{"compound": "Ta4C3", "space_group": "R3m, rhombohedral", "method": "r2SCAN meta-GGA", "energy above hull (E_hull) [meV/atom]": 59, "cohesive energy Ec [eV per atom]": 8.47, "electronic DOS g(EF) [per eV per atom]": 0.19, "unenhanced Sommerfeld coefficient γ [mJ/(mol K²)]": 3.08, "density ρ [g/cm³]": 14.67, "energy of formation including the spin-orbit interaction [eV per atom]": -0.659}
{"compound": "EuNiGe", "space_group": "P2_1/c, monoclinic", "method": "r2SCAN meta-GGA", "energy above hull (E_hull) [meV/atom]": 0.0, "cohesive energy Ec [eV per atom]": 4.20, "electronic DOS g(EF) [per eV per atom]": 0.57, "unenhanced Sommerfeld coefficient γ [mJ/(mol K²)]": 4.02, "density ρ [g/cm³]": 7.74}
{"compound": "MgNi5Ga4", "space_group": "P4/mmm", "method": "r2SCAN meta-GGA", "energy above hull (E_hull) [meV/atom]": 47, "cohesive energy Ec [eV per atom]": 3.97, "electronic DOS g(EF) [per eV per atom]": 0.48, "unenhanced Sommerfeld coefficient γ [mJ/(mol K²)]": 11.3, "density ρ [g/cm³]": 8.04}
{"compound": "CaMg2Zn", "space_group": "P4/nmm", "method": "r2SCAN meta-GGA", "energy above hull (E_hull) [meV/atom]": 39, "cohesive energy Ec [eV per atom]": 1.88, "electronic DOS g(EF) [per eV per atom]": 0.48, "unenhanced Sommerfeld coefficient γ [mJ/(mol K²)]": 4.52, "density ρ [g/cm³]": 2.62}
{"compound": "Zr5FeSn3", "space_group": "P6_3/mcm, hexagonal", "method": "r2SCAN meta-GGA", "energy above hull (E_hull) [meV/atom]": 26, "cohesive energy Ec [eV per atom]": 5.31, "electronic DOS g(EF) [per eV per atom]": 0.59, "unenhanced Sommerfeld coefficient γ [mJ/(mol K²)]": 12.51, "density ρ [g/cm³]": 7.55, "energy of formation including the spin-orbit interaction [eV per atom]": -0.542}
{"compound": "NbVW", "space_group": "Imma, orthorhombic", "method": "r2SCAN meta-GGA", "energy above hull (E_hull) [meV/atom]": 13, "cohesive energy Ec [eV per atom]": 6.43, "electronic DOS g(EF) [per eV per atom]": 0.45, "unenhanced Sommerfeld coefficient γ [mJ/(mol K²)]": 3.18, "density ρ [g/cm³]": 11.16, "energy of formation including the spin-orbit interaction [eV per atom]": -0.060}
{"compound": "SrIn2", "space_group": "P6_3/mmc, hexagonal", "method": "r2SCAN meta-GGA", "energy above hull (E_hull) [meV/atom]": 0.0, "cohesive energy Ec [eV per atom]": 2.82, "electronic DOS g(EF) [per eV per atom]": 0.11, "unenhanced Sommerfeld coefficient γ [mJ/(mol K²)]": 0.78, "density ρ [g/cm³]": 5.90}
{"compound": "La4AgCu6S10", "space_group": "P-1", "method": "r2SCAN meta-GGA", "energy above hull (E_hull) [meV/atom]": 15, "cohesive energy Ec [eV per atom]": 4.75, "electronic DOS g(EF) [per eV per atom]": 0.44, "unenhanced Sommerfeld coefficient γ [mJ/(mol K²)]": 21.8, "density ρ [g/cm³]": 5.50}
{"compound": "Cu15Ga4Si", "space_group": "P4/mmm", "method": "r2SCAN meta-GGA", "energy above hull (E_hull) [meV/atom]": 16, "cohesive energy Ec [eV per atom]": 3.81, "electronic DOS g(EF) [per eV per atom]": 0.26, "unenhanced Sommerfeld coefficient γ [mJ/(mol K²)]": 12.2, "density ρ [g/cm³]": 8.70}
{"compound": "Ca2Mg3Ga4", "space_group": "Cmce, orthorhombic", "method": "r2SCAN meta-GGA", "energy above hull (E_hull) [meV/atom]": 83, "cohesive energy Ec [eV per atom]": 2.61, "electronic DOS g(EF) [per eV per atom]": 0.37, "unenhanced Sommerfeld coefficient γ [mJ/(mol K²)]": 7.83, "density ρ [g/cm³]": 3.63}
{"compound": "AgPd2Te4", "space_group": "Fd-3m, cubic", "method": "r2SCAN+rVV10", "energy above hull (E_hull) [meV/atom]": 72, "cohesive energy Ec [eV per atom]": 3.38, "electronic DOS g(EF) [per eV per atom]": 0.59, "unenhanced Sommerfeld coefficient γ [mJ/(mol K²)]": 9.80, "density ρ [g/cm³]": 7.45, "energy of formation including the spin-orbit interaction [eV per atom]": -0.224}
{"compound": "Ti4GaN2", "space_group": "Cmcm, orthorhombic", "method": "r2SCAN meta-GGA", "energy above hull (E_hull) [meV/atom]": 31, "cohesive energy Ec [eV per atom]": 5.83, "electronic DOS g(EF) [per eV per atom]": 0.43, "unenhanced Sommerfeld coefficient γ [mJ/(mol K²)]": 7.14, "density ρ [g/cm³]": 5.56}
{"compound": "Ta4Rh5Zn", "space_group": "P4/mmm, tetragonal", "method": "r2SCAN meta-GGA", "energy above hull (E_hull) [meV/atom]": 63, "cohesive energy Ec [eV per atom]": 6.56, "electronic DOS g(EF) [per eV per atom]": 0.73, "unenhanced Sommerfeld coefficient γ [mJ/(mol K²)]": 17.3, "density ρ [g/cm³]": 14.26, "energy of formation including the spin-orbit interaction [eV per atom]": -0.515}
{"compound": "Mg3IrPd2In3", "space_group": "P-62m, hexagonal", "method": "r2SCAN meta-GGA", "energy above hull (E_hull) [meV/atom]": 57, "cohesive energy Ec [eV per atom]": 3.53, "electronic DOS g(EF) [per eV per atom]": 0.34, "unenhanced Sommerfeld coefficient γ [mJ/(mol K²)]": 7.29, "density ρ [g/cm³]": 8.21, "energy of formation including the spin-orbit interaction [eV per atom]": -0.449}
{"compound": "FeCo14Zn", "space_group": "Amm2", "method": "r2SCAN meta-GGA", "energy above hull (E_hull) [meV/atom]": 65, "cohesive energy Ec [eV per atom]": 4.49, "electronic DOS g(EF) [per eV per atom]": 0.80, "unenhanced Sommerfeld coefficient γ [mJ/(mol K²)]": 30.1, "density ρ [g/cm³]": 8.97}
{"compound": "Y4SnGe2", "space_group": "I-42d, tetragonal", "method": "r2SCAN meta-GGA", "energy above hull (E_hull) [meV/atom]": 21, "cohesive energy Ec [eV per atom]": 4.88, "electronic DOS g(EF) [per eV per atom]": 0.08, "unenhanced Sommerfeld coefficient γ [mJ/(mol K²)]": 1.40, "density ρ [g/cm³]": 5.63, "energy of formation including the spin-orbit interaction [eV per atom]": -0.951}